## Ni2CoGa [F-43m]
PBEsol results
cell volume: 176.5 Å³
number of formula units Z: 4

## CuScSe2 [P3m1]
LDA results
remark: doubtful: it relaxed to a cell whose proportions differ from the given one's by over 8%
volume of the unit cell: 86.45 Å³
number of formula units Z: 1

## TaRu3 [P-6m2]
r²SCAN results
volume of the conventional unit cell (4 atoms): 58.52 Å³
volume per atom: 14.63 Å³

## La2HfN [Immm]
PBEsol results
volume of the unit cell: 196.0 Å³
number of formula units Z: 2

## Ag2Hg2SiSe2S3 [C2]
r²SCAN results
conventional cell volume: 487.6 Å³
number of atoms in the cell: 20

## Pd3CuIn2 [P4/mmm]
PBEsol results
unit cell volume: 94.22 Å³
number of formula units Z: 1

## gamma''-NbNi3 [I4/mmm]
r²SCAN results
cell volume V (8 atoms): 96.43 Å³
volume per atom: 12.05 Å³

## BaPd5Ga2 [Immm]
PBEsol results
unit cell volume: 287.4 Å³
number of formula units Z: 2
volume per atom: 17.96 Å³

## Cu2Mo3Se4 [P-1]
r²SCAN results
conventional cell volume (Z = 2): 353.3 Å³
volume per atom: 19.63 Å³

## Fe2GeO5 [Cmcm]
MACE-MPA-0 (machine-learned potential) results
volume of the conventional unit cell (32 atoms): 372.1 Å³

## MnAl2 [P6/mmm]
HSE06 results
remark: not the ground state
volume of the unit cell: 49.83 Å³
number of formula units Z: 1
volume per atom: 16.61 Å³

## Ti6O11 [C2/m]
r²SCAN results
volume of the conventional unit cell (Z = 2): 404.6 Å³

## Mg5Ag [Amm2]
r²SCAN results
unit cell volume (12 atoms): 248.3 Å³
volume per atom: 20.69 Å³

## CuIn [R-3m]
PBEsol results
cell volume V (hexagonal axes): 104.8 Å³
number of formula units Z: 3

## Be3Cd2Zn2Se7 [R3m]
optB86b-vdW results
cell volume (hexagonal axes, 42 atoms): 925.2 Å³

## cubic perovskite BaFeO3
PBEsol+U results
unit cell volume (Z = 1): 61.19 Å³

## LiAg3O2 [Ibam]
PBE results
unit cell volume: 347.9 Å³
number of atoms in the cell: 24
volume per atom: 14.50 Å³

## ordered Zn0.75Cd0.25SnAs1.5Sb0.5 [P1]
PET-MAD-S 1.6+D3(BJ) (machine-learned potential) results
unit cell volume: 432.4 Å³
number of atoms in the cell: 16

## Li14Tc2N9 [P-3]
r²SCAN results
unit cell volume (Z = 1): 252.0 Å³

## Pd2Te [I4/mmm]
r²SCAN results
unit cell volume: 107.3 Å³
number of atoms in the cell: 6

## NaIrS2 [P-3m1]
mBEEF results
cell volume V: 70.15 Å³
number of atoms in the cell: 4

## Co5PdCu2O2 [I4/mmm]
PBEsol results
unit cell volume: 218.5 Å³
number of formula units Z: 2

## defect chalcopyrite HgGa2S4 [I-4]
r²SCAN-L results
unit cell volume: 323.0 Å³
number of atoms in the cell: 14
volume per atom: 23.07 Å³

## ordered Cd0.25Hg0.5Mg0.25Te [I-4]
MACE-MPA-0 (machine-learned potential) results
volume of the conventional unit cell (16 atoms): 582.0 Å³
volume per atom: 36.37 Å³

## ordered Mg0.5Zn0.5S [I-42d]
r²SCAN results
unit cell volume: 337.6 Å³
number of atoms in the cell: 16

## VZn2 [P63/mmc]
r²SCAN results
unit cell volume (Z = 4): 168.7 Å³

## HgMgSe2 [P3m1]
PET-OMat-S (machine-learned potential) results
volume of the unit cell: 115.3 Å³
number of formula units Z: 1

## zincblende AlAs [F-43m]
PET-OMat-S (machine-learned potential) results
conventional cell volume: 188.4 Å³
number of formula units Z: 4
volume per atom: 23.56 Å³

## CaRuNiGa2 [I-4m2]
HSEsol results
cell volume V (Z = 2): 171.3 Å³

## NbNi6Al [P4/mmm]
r²SCAN results
cell volume: 91.84 Å³
number of atoms in the cell: 8

## BaThI6 [P-31c]
r²SCAN+rVV10 results
volume of the unit cell (Z = 2): 810.2 Å³

## CeIrGa [Pnma]
r²SCAN results
conventional cell volume (12 atoms): 233.8 Å³
volume per atom: 19.48 Å³